When LiGeSe [P-3m1] is calculated with r2SCAN+rVV10, the conventional cell volume (6 atoms) is 132.8 Å³.
We ran r2SCAN+U on CrTaO4 [P4_2/n] and found that its conventional cell volume (Z = 8) is 649.0 Å³.
When Cd3ZnHgSeTe4 [C222] is calculated with DFT (PBEsol), the conventional cell volume is 1253 Å³, the number of formula units Z is 4 and the volume per atom is 31.32 Å³.
We ran rev-vdW-DF2 on Se [C2/m] and found that its conventional cell volume (4 atoms) is 107.5 Å³.
We ran PBE+D3(BJ) on δ2-MoN and found that its conventional cell volume (4 atoms) is 39.44 Å³.
When LaCu4Sn2 [I4/mcm] is calculated with PET-OMat-S (machine-learned potential), the conventional cell volume is 518.9 Å³, the number of atoms in the cell is 28 and the volume per atom is 18.53 Å³.
We ran optB86b-vdW on cubic AlP and found that its conventional cell volume (Z = 4) is 165.4 Å³ and its volume per atom is 20.67 Å³.
We ran r2SCAN meta-GGA on ZrIr2Co [P4/mmm] and found that its conventional cell volume is 58.43 Å³, its number of formula units Z is 1 and its volume per atom is 14.61 Å³.
When K4PtPdF12 [R-3m] is calculated with DFT (PBE), the conventional cell volume (hexagonal axes, Z = 3) is 915.2 Å³.
When TiZrCu2 [P4mm] is calculated with MACE-MPA-0 (machine-learned potential), the conventional cell volume is 64.05 Å³ and the number of formula units Z is 1.
We ran r2SCAN meta-GGA on Na2LiAu3 [P6_3/mmc] and found that its conventional cell volume (Z = 2) is 230.4 Å³.
When Ti3RuCd2 [P4/mmm] is calculated with DFT-LDA, the conventional cell volume is 97.46 Å³ and the number of formula units Z is 1.